Crystal & Space group & Method & Remark & Result \\
\hline
YZrSi & P4/nmm & r²SCAN & - & total magnetic moment 0.00 μB per formula unit \\
KSi2BO6 & P212121 & r²SCAN & - & total spin moment 0.00 μB/formula unit \\
cesium bismuth manganese iodide (CsBiMn$_{2}$I$_{8}$) & R$\bar{3}$, no. 148 & r²SCAN+U+rVV10 & - & magnetic moment 0.00 μB/formula unit \\
intermetallic MnSn$_{3}$ & P$\bar{1}$, no. 2 & r²SCAN & the magnetic order is undecided & total spin moment 0.00 μB/formula unit \\
Mg$_{8}$V$_{15}$O$_{29}$(BO$_{3}$) & P1, no. 1 & r²SCAN+U & - & total magnetic moment 0.00 μB per formula unit \\
FePb2TaO6 & Pmma & LDA & not the ground state & net moment per formula unit 4.26 μB \\
intermetallic TaFe$_{4}$Zn & F$\bar{4}$3m, no. 216 & r²SCAN & - & total magnetic moment per formula unit 7.19 μB \\
AgCdF3 & Pnma & r²SCAN & - & magnetic moment per formula unit 0.00 μB \\
Li$_{2}$VP$_{2}$O$_{7}$ & P$\bar{1}$, no. 2 & r²SCAN+U & - & magnetic moment per formula unit 0.00 μB \\
copper rhodium oxide (CuRh$_{2}$O$_{4}$) & Fd$\bar{3}$m, no. 227 & LDA & - & net magnetisation per formula unit 0.00 μ_B \\
intermetallic Cs$_{2}$Tl$_{2}$Pb & C2/c, no. 15 & r²SCAN & - & magnetic moment 0.00 μB per formula unit \\
intermetallic CoPt$_{5}$Cu$_{4}$ & P4/mmm, no. 123 & LDA (VWN) & - & net moment per formula unit 2.67 μB \\
barium strontium magnesium oxide (Ba$_{11}$Sr$_{4}$MgO$_{16}$) & I4/mmm, no. 139 & r²SCAN0 & - & net moment 0.00 μB/formula unit \\
CoRe2O8 & Cm & r²SCAN+U & - & total spin moment 0.00 μB/formula unit \\
molybdenum oxide (MoO$_{2}$) & I4$_{1}$/amd, no. 141 & LDA & doubtful: the run may have ended in a false, metastable or unconverged electronic or spin state & total magnetic moment 0.20 μB per formula unit \\
Si$_{6}$IBr$_{2}$ & C2/m, no. 12 & r²SCAN+D4 & - & total magnetic moment 0.00 μB per formula unit \\
Ge2As2Te5 & P-3m1 & r²SCAN+D4 & - & magnetic moment 0.00 μB/formula unit \\
barium dysprosium copper telluride (BaDyCuTe$_{3}$) & Cmcm, no. 63 & r²SCAN & 4f moments left out & magnetic moment per formula unit 0.00 μB \\
intermetallic La$_{8}$CoGa$_{2}$ & C2/m, no. 12 & r²SCAN & - & magnetic moment 1.06 μB per formula unit \\
intermetallic Hf$_{3}$Fe$_{8}$Al & R3m, no. 160 & r²SCAN & - & net magnetisation per formula unit 15.03 μ_B \\
Be$_{3}$Te$_{2}$Br$_{2}$ & I$\bar{4}$2d, no. 122 & r²SCAN+rVV10 & - & net moment per formula unit 0.00 μB \\
manganese tungsten iodide (MnW$_{4}$I$_{14}$) & Cm, no. 8 & r²SCAN+U+rVV10 & - & net moment per formula unit 0.00 μB \\
NbCo3NiAg & R3m & GGA-PBEsol & another spin order may be lower & total spin moment 2.31 μB per formula unit \\
yttrium zinc silicide (YZnSi) & P$\bar{6}$m2, no. 187 & r²SCAN & - & total magnetic moment 0.00 μB per formula unit \\